Compound	Symmetry	Case	Method	Result
Zn3BeS4	R3m	Li(Zn) center	the study of a defect (r²SCAN, against HSE06's band edges, with one trapped carrier's self-interaction removed)	mid-gap defect formation energy in the most favourable chemical-potential limit -0.38 eV
BaZrTe3	Pnma	Na(i) center	the study of a defect (r²SCAN, against HSE06's band edges)	mid-gap defect formation energy in the most favourable chemical-potential limit 1.08 eV; E_f(Na_i) at EF = E_VBM + Eg/2 with μ_Na at its elemental value -0.36 eV
Li4In6Se11	C2	As(Se) center	the study of a defect (r²SCAN+rVV10, against HSE06's band edges)	mid-gap defect formation energy in the most favourable chemical-potential limit 1.17 eV